First-principles data

[HSEsol] K₃TaS₄ (space group I4̄3m): unit cell volume = 455.5 Å³, number of atoms in the cell = 16, volume per atom = 28.47 Å³
[r2SCAN meta-GGA] Sc2RhPd (space group P4/mmm): unit cell volume = 68.80 Å³, number of atoms in the cell = 4, volume per atom = 17.20 Å³
[r2SCAN meta-GGA] TiV₂C₃ (space group P3̄m1): volume of the unit cell = 55.68 Å³, number of formula units Z = 1
[r2SCAN meta-GGA] Mg₂Au₄GaSn (space group R3̄m): unit cell volume (hexagonal axes) = 438.5 Å³, number of atoms in the cell = 24
[PET-MAD-S 1.6 (machine-learned potential)] GeHfO₄ (space group F4̄3m): volume of the conventional unit cell (Z = 4) = 601.9 Å³, volume per atom = 25.08 Å³
[EAM (force field)] TiWAl₆ (space group P4/mmm) (remark: doubtful: it relaxed to a cell whose proportions differ from the given one's by over 8%): conventional cell volume = 134.7 Å³, number of atoms in the cell = 8
[SevenNet-l3i5 (machine-learned potential)] Mg₄ZnSSe₄ (space group P1): cell volume = 255.2 Å³, number of formula units Z = 1, volume per atom = 25.52 Å³
[HSE06 hybrid DFT] Mg₂LaZnSb₃ (space group P6₃/mmc): unit-cell volume (14 atoms) = 422.3 Å³
[HSE06 hybrid DFT] Sc₂Rh₄ZnIn (space group C2/m): conventional cell volume (16 atoms) = 249.2 Å³, volume per atom = 15.57 Å³
[r2SCAN meta-GGA] SrTeO₃ (space group P2₁/c): unit-cell volume (Z = 4) = 343.4 Å³
[PET-OMat-S (machine-learned potential)] Zr₂HfC₃ (space group P3̄m1): unit cell volume = 77.27 Å³, number of atoms in the cell = 6
[r²SCAN+rVV10] Sc₆Rh₅Ge (space group Immm): unit cell volume = 402.5 Å³, number of atoms in the cell = 24
[r2SCAN meta-GGA] Co14Al (space group P42/mnm): conventional cell volume (30 atoms) = 330.6 Å³, volume per atom = 11.02 Å³
[rigid-ion Morse (force field)] GeSiO₄ (space group R3̄m): volume of the conventional unit cell (hexagonal axes) = 680.5 Å³, number of formula units Z = 6, volume per atom = 18.90 Å³
[HSE06 hybrid DFT] NaMn₃AlO₈ (space group P2₁): volume of the unit cell = 528.3 Å³, number of formula units Z = 4
[HSE06 hybrid DFT] UPSe (space group P4/nmm) (remark: doubtful): cell volume V = 129.2 Å³, number of atoms in the cell = 6, volume per atom = 21.54 Å³
[revPBE0] Cs₂MgBrCl₃ (space group Immm): volume of the conventional unit cell = 495.7 Å³, number of formula units Z = 2
[r²SCAN+rVV10] Ba2Po3 (space group P-1): unit cell volume = 221.2 Å³, number of formula units Z = 1
[rev-vdW-DF2] HfRuI₆ (space group P3̄1m): unit cell volume = 286.6 Å³, number of formula units Z = 1
[r²SCAN+rVV10] PdO₂ (space group Pnma): cell volume V (24 atoms) = 264.5 Å³
[optB88-vdW] SrGe₂Se₃ (space group P3̄m1): cell volume V = 156.6 Å³, number of atoms in the cell = 6
[HSE06 hybrid DFT] Zr₆Ti₄AgAu (space group I4/mmm): cell volume (Z = 2) = 485.1 Å³
[HSE06+D3] BeHfTe₃ (space group Cmc2₁): cell volume = 528.0 Å³, number of atoms in the cell = 20
[r2SCAN meta-GGA] TaCuZn₂ (space group P4/mmm): cell volume = 56.64 Å³, number of formula units Z = 1